DFT results

monoclinic IrO2F in Cc by r²SCAN => cell volume V 183.8 Å³, number of atoms in the cell 16
cubic SiGe3C4 in P-43m by GFN1-xTB (tight binding) => cell volume V 96.54 Å³, number of formula units Z 1, volume per atom 12.07 Å³
Y2Cu3Ga2 in C2/m by GGA-PBEsol => cell volume V (Z = 2) 242.3 Å³, volume per atom 17.31 Å³
trigonal Ba3Eu2Nb4O15 in P-3m1 by PBE+U => cell volume V 348.0 Å³, number of atoms in the cell 24
Na5TlSe4 in I222 by r²SCAN+rVV10 => cell volume V (Z = 2) 547.8 Å³, volume per atom 27.39 Å³
monoclinic Pd2F5 in C2/c by r²SCAN => cell volume V 369.6 Å³, number of formula units Z 4, volume per atom 13.20 Å³
orthorhombic VGeSi in F222 by GGA-PBE => cell volume V (Z = 8) 331.5 Å³, volume per atom 13.81 Å³
WMoN2 in Pmm2 by r²SCAN+rVV10 => cell volume V (4 atoms) 40.59 Å³
Y2VAu3 in R-3m by HSE => cell volume V (hexagonal axes, Z = 3) 378.3 Å³
orthorhombic CsCuZrS3 in Cmcm by r²SCAN+D4 => cell volume V 571.4 Å³, number of formula units Z 4
monoclinic K2Na2CeO4 in C2/m by r²SCAN => cell volume V (Z = 2) 320.4 Å³, volume per atom 17.80 Å³
monoclinic Sc5Bi2Sb2Te in C2/m by r²SCAN => cell volume V 523.9 Å³, number of atoms in the cell 20
rock-salt GeS in Fm-3m by TPSS => cell volume V 159.7 Å³, number of atoms in the cell 8, volume per atom 19.96 Å³
rhombohedral BiIn2AsO6 in R3 by HSEsol => cell volume V (hexagonal axes) 482.7 Å³, number of formula units Z 3, volume per atom 16.09 Å³
monoclinic Co3In2Bi2 in C2/m by r²SCAN => cell volume V 275.0 Å³, number of atoms in the cell 14
orthorhombic LiZn7Ag6 in Amm2 by GGA-PBEsol (remark: doubtful: it relaxed to a cell whose proportions differ from the given one's by over 8%) => cell volume V (28 atoms) 416.8 Å³, volume per atom 14.88 Å³